crystal	symmetry	functional	result
NaAgGa2O4	I-4, tetragonal	HSE06	unit cell volume 214.7 Å³; number of atoms in the cell 16
CrRu8	I4/mmm	r2SCAN	unit-cell volume 240.4 Å³; number of atoms in the cell 18